DFT results

| formula | space group | system | method | remark | result |
|---|---|---|---|---|---|
| Ti2RhN | #166 | - | rev-vdW-DF2 | - | density of states within about 0.2 eV of the Fermi energy 0.816 states/eV per atom; mean Fermi speed 2.959 10⁵ m/s |
| Pd5Al3 | #55 | (010) face, Pd-terminated, with Al beneath | r²SCAN | - | surface energy γ 1.76 J/m^2 |
| KAgAlF6 | C2 | - | r²SCAN | - | magnetic polarization J 0.082 T |
| CuMg2IrO6 | #1 | - | r²SCAN | - | formation energy -1.61 eV/atom |
| TiNi2Si3 | #139 | - | r²SCAN | - | abs. cross section per particle volume (small sphere in water, 400–700 nm) 11 μm²/μm³; abs. cross section per particle volume (small sphere in water, 700–1350 nm) 4.1 μm²/μm³ |
| AuSiAs | C2 | - | r²SCAN | - | C11 92.2 GPa; C12 58.5 GPa; C13 76.3 GPa; C22 233 GPa; C23 72.0 GPa; C33 169 GPa |
| ScAlTa2O8 | Imm2 | - | HSE06 | - | lowest zone-centre optic mode frequency (negative when imaginary) 95.70 cm^-1 |
| non-crystalline Te54Sb46 | - | - | r²SCAN+rVV10 | a learned potential made the glass | mass density (ρ) 5.89 g/cm³ |
| Ag2SiSe3 | #36 | - | r²SCAN+rVV10 | - | c-axis electron effective mass 0.11 mₑ; electron mass parallel to the b-axis 0.20 mₑ; electron mass parallel to the a-axis 0.23 mₑ |
| Ba2Ag3Al5 | #72 | - | r²SCAN | metallic, and in good metals electrons carry most of the heat | bulk/shear modulus ratio 2.14; vl 4.20 km s⁻¹; transverse elastic wave velocity vt 2.25 km s⁻¹; average acoustic velocity 2.52 km s⁻¹; Debye temperature 261 K; theoretical minimum κL 0.59 W/(m K) |
| IrAl2 | Fm-3m | - | HSE06 | - | calculated band gap 0.00 eV |
| Pm-3m NdZn(100)/P-3m1 Ag2BaS2(0001) interface, fit 2 | - | - | r²SCAN+rVV10 | this method failed a lab check: work of separation | W_sep 2.10 J/m^2 |
| MoTe2/HfS2 vdW heterojunction | - | - | r²SCAN+rVV10 | - | binding energy between the layers 15.7 meV/Å^2; d_int 3.59 angstrom; interfacial dipole shift -0.157 eV |
| PtPd2In | #123 | neutral palladium-on-indium antisite, 32-site supercell, all Δμ = 0 relative to the elemental phases | PBEsol | - | defect formation enthalpy ΔHf 1.81 eV |
| Fr2RbPuCl6 | #225 | - | r²SCAN+U | - | formation energy -2.34 eV/atom |
| Y2SnF8 | #12 | - | r²SCAN | - | ⟨q_Bader⟩(Y) 2.41 e; ⟨q_Bader⟩(Sn) 1.70 e; ⟨q_Bader⟩(F) -0.81 e |
| C4H8Br2N4Zn | #14 | - | r²SCAN+rVV10 | - | ⟨q_Bader⟩(Zn) 1.14 e; ⟨q_Bader⟩(C) 0.55 e; ⟨q_Bader⟩(N) -0.85 e; ⟨q_Bader⟩(H) 0.17 e; ⟨q_Bader⟩(Br) -0.64 e |
| α-pentalithium aluminate | - | holmium-on-lithium substitution, 8c site (0.17, 0.62, 0.61) | r²SCAN with HSE06 band edges | further charges may be stable | ZPL for capture of a valence-band hole (initial charge state +1) 5.03 eV; structural relaxation energy after a defect of charge +1 captures a hole 1.66 eV; average phonon energy ⟨ħω⟩ for hole trapping at a defect of charge +1 68 meV; lower limit of the Huang-Rhys parameter for hole capture at q = +1 24.5; luminescence band maximum for radiative capture of a hole by the defect with charge +1 3.37 eV |
| CsSbSe2 | #14 | - | r²SCAN+rVV10 | - | density of states effective mass for electrons 0.87 mₑ; effective density of states for electrons at room temperature 2e+19 per cm³; energy separation to the next conduction band 0.57 eV; effective mass of holes 1.3 mₑ; hole density-of-states effective mass 2.3 mₑ; effective valence band density of states (300 K) 8.8e+19 per cm³ |
| Cu2Au2Zn | #12 | - | r²SCAN | - | rigidity modulus 29.1 GPa; Young's modulus 82.0 GPa; ν 0.41; calculated density 13.5 g/cm³; modulus of hydrostatic compression 148 GPa; universal anisotropy 2.3 |
| NaFe(TeO3)2 | Pbca | - | r²SCAN+U | - | E above hull 0.0 meV atom⁻¹; calculated density 5.14 g/cm³; formation energy with SOC -1.470 eV/atom |
| ordered Cd0.25Zn0.5Hg0.25Se0.25Te0.75 | #8 | (001) in-plane biaxial strain of -1% | r²SCAN | - | lowest zone-centre optic mode frequency (negative when imaginary) 22.36 cm^-1 |
| Cm2Ti2O5S2 | #139 | - | r²SCAN | - | ab-plane effective electron mass 0.63 mₑ |
| Rb2PaMoO6 | #139 | - | r²SCAN | - | Mo-site μ_spin magnitude (incl. SOC) 0.45 μ_B |